Calculated properties

Q: What does HSE06 give for a random alloy of Cd0.371Zn0.629Se in F-43m?
A: The theoretical band gap is 2.0 eV.

Task: estimate the r²SCAN+U result for Fe3O8Te in P2, #3.
Answer: mean phonon frequency (Fe) 253 cm-1, mean phonon frequency (Te) 247 cm-1 and mean phonon frequency (O) 449 cm-1

Task: estimate the r2SCAN result for AgHg3NbO12Ti3 in R-3, #148.
Answer: net magnetic moment 0.0 μB per atom

Task: estimate the r2SCAN result for SrPd3Zn2 intermetallic in P6/mmm, #191.
Answer: plasma frequency 5.24 eV, rms Fermi velocity 8.32 ×10⁵ m/s, resistivity times mean free path 15.7 ×10⁻¹⁶ Ω m², lowest plasma frequency 3.58 eV, highest plasma frequency 7.54 eV and resistivity times mean free path along best axis 8.52 ×10⁻¹⁶ Ω m²